Calculated properties

r²SCAN+rVV10 run on SiTe2 in I-42d, tetragonal, at T = 600 K finished: 50% thermal conductivity accumulation frequency at 100 nm grain size = 39 1/cm, 90% thermal conductivity accumulation frequency at 100 nm grain size = 116 1/cm
HSE run on AgAlSiO4 in I-4 finished: calculated band gap = 3.15 eV